Simulation summary

DFT-LDA predicts that K4OBr2 (space group No. 139) has a volume of the unit cell (Z = 2) of 399.6 Å³.
PET-OMat-S (machine-learned potential) gives TaWNiAl (space group No. 216) a volume of the unit cell (16 atoms) of 242.4 Å³ and a volume per atom of 15.15 Å³.
DFT (r2SCAN) predicts that KTaP2 (space group No. 122) has a volume of the unit cell (Z = 4) of 494.2 Å³.
DFT-LDA predicts that Sc2Hf5TiN8 (space group No. 123) has a volume of the unit cell of 173.1 Å³, a number of formula units Z of 1 and a volume per atom of 10.82 Å³.